Calculations on BaIn3Sb in I4mm, tetragonal with r2SCAN yield a volume of the unit cell (Z = 2) of 320.8 Å³ and a volume per atom of 32.08 Å³. With r2SCAN, we obtain for Hf3SbN3 in C2/m, monoclinic a volume of the unit cell (28 atoms) of 464.5 Å³. Calculations on gamma-dimagnesium silicate with PBEsol yield a volume of the unit cell (Z = 8) of 527.0 Å³ and a volume per atom of 9.410 Å³. With r2SCAN+U+rVV10, we obtain for Ag2CoI4 in I-42m, tetragonal a volume of the unit cell of 491.4 Å³ and a number of atoms in the cell of 14. With PET-MAD-S 1.6 (machine-learned potential), we obtain for rock-salt CsBr in Fm-3m a volume of the unit cell of 391.2 Å³, a number of atoms in the cell of 8 and a volume per atom of 48.90 Å³. Calculations on ThCu4Zn2Al6 in Immm, orthorhombic with r2SCAN+rVV10 yield a volume of the unit cell of 390.5 Å³, a number of atoms in the cell of 26 and a volume per atom of 15.02 Å³. Calculations on Li2AuSiO4 in C2/c, monoclinic with r2SCAN yield a volume of the unit cell of 359.7 Å³ and a number of atoms in the cell of 32. Calculations on Ag2ThBr6 in P-31m, trigonal with MACE-MPA-0+D3(BJ) (machine-learned potential) yield a volume of the unit cell of 270.8 Å³, a number of atoms in the cell of 9 and a volume per atom of 30.09 Å³.